| compound | symmetry | theory | remark | result |
|---|---|---|---|---|
| Ge5 Si3 | Amm2 | PET-OMAD-S (machine-learned potential) | - | cell volume V (16 atoms) 345.5 Å³ |
| B2 C6 K1 | Amm2 | DFT (PBE) | - | volume of the conventional unit cell 252.8 Å³; number of atoms in the cell 18; volume per atom 14.04 Å³ |
| nickel(II) titanate | R32 | DFT (r2SCAN) | not the ground state | unit cell volume (hexagonal axes) 599.0 Å³; number of atoms in the cell 60 |
| SnWO5 (tin tungsten oxide) | I4mm | DFT (PBEsol) | - | unit cell volume 260.3 Å³; number of atoms in the cell 14; volume per atom 18.59 Å³ |
| α-VIr | Cmmm | optB86b-vdW | - | cell volume (8 atoms) 108.6 Å³ |
| LaYS4 (lanthanum yttrium sulfide) | P2_1 | rev-vdW-DF2 | - | unit cell volume 255.2 Å³; number of atoms in the cell 12 |
| lanthanum digermanide | I4/mmm | PET-OMat-S (machine-learned potential) | - | cell volume V 160.9 Å³; number of atoms in the cell 6; volume per atom 26.82 Å³ |
| GeSn4S2Te3 | I4/mmm | DFT (PBEsol) | - | cell volume (20 atoms) 542.0 Å³; volume per atom 27.10 Å³ |
| pyrite iridium pernitride | - | DFT (r2SCAN) | - | conventional cell volume (Z = 4) 111.7 Å³ |
| F10 Sb1 V1 | P-1 | r2SCAN+rVV10 | - | volume of the conventional unit cell 342.7 Å³; number of formula units Z 2 |
| CsLi2FeO3 (cesium lithium iron oxide) | Pmmn | PBE+U | - | unit cell volume 265.4 Å³; number of atoms in the cell 14; volume per atom 18.96 Å³ |
| Cs2 I6 Si1 Sn1 | I4/m | r2SCAN+rVV10 | - | cell volume 850.2 Å³; number of formula units Z 2 |
| SrScO2 | R-3m | DFT (r2SCAN) | - | volume of the conventional unit cell (hexagonal axes, 12 atoms) 161.2 Å³; volume per atom 13.43 Å³ |
| Pb2 S1 Te1 | P4/mmm | DFT (r2SCAN) | - | unit cell volume 123.7 Å³; number of atoms in the cell 4 |
| Hg2 Mn2 S3 Se1 | R3m | MACE-MPA-0 (machine-learned potential) | not the ground state | cell volume V (hexagonal axes) 613.5 Å³; number of formula units Z 3 |
| CuPt5Se8 (copper platinum selenide) | F-43m | DFT (r2SCAN) | - | unit cell volume (56 atoms) 1160 Å³ |
| Fe3Ge | Fm-3m | DFT (LDA) | - | conventional cell volume 173.9 Å³; number of formula units Z 4; volume per atom 10.87 Å³ |
| B1 Si3 Y5 | P6_3/mcm | DFT (PBE) | - | volume of the unit cell 402.3 Å³; number of formula units Z 2 |
| Ir3O5 | Pmn21 | DFT (r2SCAN) | - | cell volume V 869.6 Å³; number of atoms in the cell 80 |
| intermetallic TaNi2Sn | Fm-3m | PET-OMat-S (machine-learned potential) | - | conventional cell volume 237.1 Å³; number of atoms in the cell 16 |
| Cd2 Se1 Te1 | P-4m2 | BLYP | - | volume of the unit cell (4 atoms) 137.3 Å³ |
| PtPdNi2Si2Ge2 | Pm | DFT (PBEsol) | - | unit cell volume (Z = 1) 111.6 Å³ |
| C1 Cd1 Cl1 K1 O3 | P-6m2 | SCAN | - | cell volume 113.7 Å³; number of atoms in the cell 7; volume per atom 16.24 Å³ |
| intermetallic LaAu4ZnIn | I-4m2 | DFT (LDA) | - | volume of the conventional unit cell 264.5 Å³; number of formula units Z 2; volume per atom 18.89 Å³ |